DFT results

formula & symmetry & method & result \\
\hline
orthorhombic barium aluminate & Pnma & r²SCAN & cell volume V (28 atoms) 329.6 Å³; volume per atom 11.77 Å³ \\
Rb8O3 & Pm-3m & r²SCAN+rVV10 & volume of the unit cell (Z = 1) 340.0 Å³; volume per atom 30.91 Å³ \\
rhombohedral Hf6 N6 Pb2 Sc1 & R-3m & r²SCAN & conventional cell volume (hexagonal axes) 669.1 Å³; number of formula units Z 3 \\
cubic Ir4 Sr1 Y1 & F-43m & PBEsol & cell volume V (Z = 4) 432.5 Å³ \\